Simulation summary

Calculations on Cu<sub>2</sub>Ni<sub>3</sub>W (Pmc2<sub>1</sub>) with r2SCAN yield a magnetic moment of 0.00 μB/formula unit. With r2SCAN, we obtain for D8m pentamolybdenum trisilicide a magnetic moment of 0.00 μB/formula unit. With r2SCAN, we obtain for GaPt (P6<sub>3</sub>/mmc) a magnetic moment of 0.00 μB/formula unit. With HSE06, we obtain for LiHF2 (Pmn21) a magnetic moment of 0.00 μB/formula unit. Calculations on AlTi15N16 (Im-3m) with r2SCAN yield a magnetic moment of 0.00 μB/formula unit. Calculations on SnNi<sub>4</sub>SiO<sub>8</sub> (F-43m) with LMBJ (remark: another spin order may be lower) yield a magnetic moment of 8.00 μB/formula unit. With r2SCAN, we obtain for Mn3FeBeB3 (Pm) a magnetic moment of 8.42 μB/formula unit. With PBE+U, we obtain for FeSr<sub>2</sub>P<sub>2</sub>O<sub>8</sub> (C2/m) a magnetic moment of 0.00 μB/formula unit. Calculations on GaTiSc (P4/nmm) with PBEsol yield a magnetic moment of 0.28 μB/formula unit. Calculations on U3B2C4 (Immm) with r2SCAN yield a magnetic moment of 3.32 μB/formula unit. Calculations on Co<sub>2</sub>Pt<sub>3</sub>Fe<sub>2</sub> (C2/m) with r2SCAN (remark: another spin order may be lower) yield a magnetic moment of 11.26 μB/formula unit. Calculations on Na3CoNiO4 (Cmcm) with PBE+U (remark: another spin order may be lower) yield a magnetic moment of 2.00 μB/formula unit. With r2SCAN, we obtain for BiAgBa (P6<sub>3</sub>/mmc) a magnetic moment of 0.00 μB/formula unit. With r2SCAN+rVV10, we obtain for Na2LiAlF6 (P21/c) a magnetic moment of 0.00 μB/formula unit. With r2SCAN, we obtain for Mn2PdPt3 (Pmc21) a magnetic moment of 0.02 μB/formula unit. With r2SCAN+rVV10, we obtain for Be<sub>2</sub>BaN<sub>2</sub> (I4/mcm) a magnetic moment of 0.00 μB/formula unit. With r2SCAN, we obtain for Pd<sub>3</sub>ZnAg<sub>4</sub>O<sub>8</sub> (C2/m) a magnetic moment of 0.78 μB/formula unit. Calculations on K₂Zn (Pnma) with r2SCAN+rVV10 yield a magnetic moment of 0.00 μB/formula unit. With r2SCAN, we obtain for Sn<sub>2</sub>Pd<sub>3</sub>Ba (P6mm) a magnetic moment of 0.00 μB/formula unit. Calculations on Pb<sub>2</sub>Ta<sub>2</sub>Sc<sub>3</sub>B<sub>8</sub> (R-3m) with r2SCAN yield a magnetic moment of 0.00 μB/formula unit. Calculations on Ga<sub>2</sub>Au<sub>3</sub>Dy (P6/mmm) with LDA+U (remark: doubtful: the cells may be in different spin or electronic states, so their differences needn't come from the stated change; another spin order may be lower) yield a magnetic moment of 5.13 μB/formula unit. Calculations on Ag<sub>2</sub>Co<sub>3</sub>Eu (P6/mmm) with PBEsol (remark: another spin order may be lower) yield a magnetic moment of 10.99 μB/formula unit. Calculations on CsIr2Sb2 (I4/mmm) with r2SCAN+rVV10 yield a magnetic moment of 0.00 μB/formula unit. Calculations on ZnMg<sub>26</sub>S<sub>27</sub> (F-43m) with r2SCAN yield a magnetic moment of 0.00 μB/formula unit.